Computed values

r²SCAN run on trigonal YAcUO₆ (P3m1, trigonal) finished: ⟨γ⟩_Wulff = 0.79 J/m², largest {hkl} Wulff area fraction = 76 %, Wulff shape flatness = 1, elongation of the equilibrium crystal habit = 1.29, Wulff shape sphericity Ψ = 0.86, formation energy E_f of 5 nm NPs = -3.548 eV per atom